Computed values

| Formula | Symmetry | Theory | Result |
|---|---|---|---|
| Na8PbSi6O18 | R-3m | DFT-r2SCAN | electrons per atom (filled shells, Pb 6s) 0.8; band centre from the valence band top (filled shells, Pb 6s) -7.41 eV; electrons per atom (filled shells, Pb 6p) 0.9; band centre from the valence band top (filled shells, Pb 6p) -3.93 eV; electrons per atom (filled shells, Si 3p) 0.9; band centre from the valence band top (filled shells, Si 3p) -4.01 eV |
| RbKCd2Cl6 | Cmcm, No. 63 | r2SCAN+rVV10 | electrons per atom (filled shells, Cl 3p) 5.7; band centre from the valence band top (filled shells, Cl 3p) -1.14 eV |
| AuScAs2O7 | C2, No. 5 | DFT-r2SCAN | electrons per atom (filled shells, Au 5d) 9.7; band centre from the valence band top (filled shells, Au 5d) -1.26 eV; electrons per atom (filled shells, Sc 3d) 1.1; band centre from the valence band top (filled shells, Sc 3d) -4.59 eV; electrons per atom (filled shells, As 4s) 0.5; band centre from the valence band top (filled shells, As 4s) -10.23 eV |
| BiSc4N3 | P63/mmc | DFT-r2SCAN | electrons per atom (filled shells, Bi 6s) 1.7; band centre from the Fermi level (filled shells, Bi 6s) -12.00 eV; electrons per atom (filled shells, Bi 6p) 3.4; band centre from the Fermi level (filled shells, Bi 6p) -3.83 eV; electrons per atom (filled shells, Sc 3d) 1.6; band centre from the Fermi level (filled shells, Sc 3d) -3.54 eV |